Computed values

- Sr$_{2}$AgSb (Fm$\bar{3}$m, cubic): DFT-r2SCAN cell volume (Z = 4) 501.2 Å³
- MoAu$_{5}$ (Cmmm, orthorhombic): PET-OMat-S (machine-learned potential) (remark: not the ground state) volume of the conventional unit cell 212.4 Å³, number of formula units Z 2
- LiMoO$_{2}$ (Fd$\bar{3}$m, cubic): r2SCAN+U cell volume V (64 atoms) 654.1 Å³
- thallium bismuth sulfide (TlBiS$_{2}$) (R$\bar{3}$m, rhombohedral): SevenNet-0 (machine-learned potential) unit cell volume (hexagonal axes, Z = 3) 335.7 Å³